1. MnCaLi3N3 (R-3, rhombohedral): DFT (r2SCAN) energy of formation -0.81 eV/atom
2. HfxZr1−xS2 (x = 0.486) (P-3m1, trigonal), chemically disordered alloy: r2SCAN+rVV10 energy of formation -1.80 eV/atom
3. NiCo2Ca4C5 (C2/m, monoclinic): DFT (r2SCAN) energy of formation -0.15 eV/atom
4. TmMn6Ga2Sn4 (P6/mmm): DFT (r2SCAN) energy of formation -0.23 eV/atom
5. GdFe2Ge2 (I4/mmm): DFT (r2SCAN) energy of formation -0.45 eV/atom
6. AlZnCa4 (P4/mmm, tetragonal): PET-OMat-S (machine-learned potential) energy of formation -0.16 eV/atom
7. zirconium monogermanide (P63/mmc, hexagonal), starting from the NiAs-type structure: LAK (remark: doubtful: it includes the strain energy of another functional's geometry) energy of formation -0.55 eV/atom
8. Zr2ScMg (Pmm2, orthorhombic): DFT (r2SCAN) energy of formation 0.02 eV/atom
9. TiCs2Br4I2 (Immm, orthorhombic): DFT (LDA) energy of formation -2.04 eV/atom
10. PtIrCaSi2 (P4/nmm, tetragonal): rMS-RPBEl (remark: doubtful: it includes the strain energy of another functional's geometry) energy of formation -0.91 eV/atom
11. SrCsBrCl2 (P4/mmm, tetragonal): r2SCAN+rVV10 energy of formation -2.54 eV/atom
12. BiPd5Mg (P4/mmm, tetragonal): DFT (r2SCAN) energy of formation -0.39 eV/atom
13. stannite Cu2CdSnS4 (I-42m): DFT (LDA) (remark: doubtful: it includes the strain energy of another functional's geometry) energy of formation -0.49 eV/atom
14. ordered SrSnSe0.5S1.5 (Cm, monoclinic): DFT (PBEsol) energy of formation -1.32 eV/atom
15. PdWB (Cmcm, orthorhombic): DFT (r2SCAN) energy of formation -0.23 eV/atom
16. CaTiW(PO4)3 (Cc): r2SCAN+U energy of formation -2.73 eV/atom